Simulation summary

| crystal | symmetry | method | result |
|---|---|---|---|
| LiCu2BP2O8(OH)2 | C2/c, no. 15 | r2SCAN meta-GGA | electron DOS effective mass 8.3 m₀; effective density of states at the conduction band edge at 300 K 6e+20 per cm³; separation between the lowest conduction band and the next one of the same spin 0.00 eV; energy of the opposite-spin conduction band minimum above the CBM 3.45 eV; effective hole mass 5.6 m₀; mh* (DOS) 3.6 m₀ |
| Ca7CrN6 | Pbcn, no. 60 | r2SCAN meta-GGA | electron DOS effective mass 4.5 m₀; effective density of states at the conduction band edge at 300 K 2.4e+20 per cm³; separation between the lowest conduction band and the next one of the same spin 0.00 eV; effective hole mass 2.6 m₀; mh* (DOS) 2.7 m₀; Nv at 300 K 1.1e+20 per cm³ |